Simulation summary

Q: What does r2SCAN give for CoNi₄Zn in P4/mmm, No. 123?
A: The field gradient Vzz (Co) is -0.32 ×10²¹ V/m², the field gradient's asymmetry (Co) is 0.00, the quadrupole coupling size (Co) is 3.27 MHz, the highest NQR line (Co) is 0.700 MHz, the field gradient Vzz (Zn) is -2.57 ×10²¹ V/m² and the field gradient's asymmetry (Zn) is 0.00.

Task: estimate the r2SCAN+rVV10 result for NaInThBr₆ in P3̄1c, No. 163.
Answer: field gradient Vzz (Na) 0.029 ×10²¹ V/m², field gradient's asymmetry (Na) 0.00, quadrupole coupling size (Na) 0.072 MHz, highest NQR line (Na) 0.036 MHz, field gradient Vzz (In) 0.55 ×10²¹ V/m² and field gradient's asymmetry (In) 0.00

Task: estimate the r2SCAN result for Ti4Zn2O in Fd-3m.
Answer: field gradient Vzz (Zn) 3.48 ×10²¹ V/m², field gradient's asymmetry (Zn) 0.00, quadrupole coupling size (Zn) 10.3 MHz, highest NQR line (Zn) 3.08 MHz, field gradient Vzz (O) -0.13 ×10²¹ V/m² and field gradient's asymmetry (O) 0.00

Q: What does r2SCAN give for Mg₃CrN₄ in Pmn2₁, No. 31?
A: The field gradient Vzz (Cr) is 1.16 ×10²¹ V/m², the field gradient's asymmetry (Cr) is 0.53, the quadrupole coupling size (Cr) is 4.19 MHz and the highest NQR line (Cr) is 2.19 MHz.

Q: What does r2SCAN+rVV10 give for C₂₈H₁₈N₄O₂ in P1̄, No. 2?
A: The field gradient Vzz (O) is 17.2 ×10²¹ V/m², the field gradient's asymmetry (O) is 0.71, the quadrupole coupling size (O) is 10.7 MHz and the highest NQR line (O) is 2.96 MHz.

Q: What does r2SCAN give for Hf₃Ni₂Ge₃ in Cmcm, No. 63?
A: The field gradient Vzz (Ni) is 1.38 ×10²¹ V/m², the field gradient's asymmetry (Ni) is 0.35, the quadrupole coupling size (Ni) is 5.42 MHz and the highest NQR line (Ni) is 2.77 MHz.

Task: estimate the r2SCAN+rVV10 result for AlC4N2H4Br3 in C2/c.
Answer: field gradient Vzz (Al) -0.70 ×10²¹ V/m², field gradient's asymmetry (Al) 0.78, quadrupole coupling size (Al) 2.47 MHz, highest NQR line (Al) 0.677 MHz, field gradient Vzz (N) -6.65 ×10²¹ V/m² and field gradient's asymmetry (N) 0.43

Task: estimate the r2SCAN+rVV10 result for SrUBr₆ in C2/c, No. 15.
Answer: field gradient Vzz (Sr) 2.50 ×10²¹ V/m², field gradient's asymmetry (Sr) 0.43, quadrupole coupling size (Sr) 18.5 MHz and highest NQR line (Sr) 3.03 MHz

Task: estimate the r2SCAN result for NdCo2As2 in I4/mmm.
Answer: field gradient Vzz (Co) -3.10 ×10²¹ V/m², field gradient's asymmetry (Co) 0.00, quadrupole coupling size (Co) 31.4 MHz, highest NQR line (Co) 6.74 MHz, field gradient Vzz (As) 13.7 ×10²¹ V/m² and field gradient's asymmetry (As) 0.00

Q: What does r2SCAN give for Fe3Ni2Rh2 in C2/m?
A: The field gradient Vzz (Ni) is -1.20 ×10²¹ V/m², the field gradient's asymmetry (Ni) is 0.52, the quadrupole coupling size (Ni) is 4.69 MHz, the highest NQR line (Ni) is 2.45 MHz, the field gradient Vzz (Rh) is 0.96 ×10²¹ V/m² and the field gradient's asymmetry (Rh) is 0.82.

Q: What does r2SCAN+rVV10 give for CoRhSe₄ in P2/m, No. 10?
A: The field gradient Vzz (Co) is 2.05 ×10²¹ V/m², the field gradient's asymmetry (Co) is 0.33, the quadrupole coupling size (Co) is 20.9 MHz, the highest NQR line (Co) is 4.42 MHz, the field gradient Vzz (Rh) is 1.56 ×10²¹ V/m² and the field gradient's asymmetry (Rh) is 0.96.

Q: What does r2SCAN+rVV10 give for C10H8Br2HgN2S2 in C2/c?
A: The field gradient Vzz (N) is -6.76 ×10²¹ V/m², the quadrupole coupling size (N) is 3.34 MHz, the highest NQR line (N) is 2.64 MHz, the field gradient Vzz (S) is -24.8 ×10²¹ V/m² and the field gradient's asymmetry (S) is 0.79.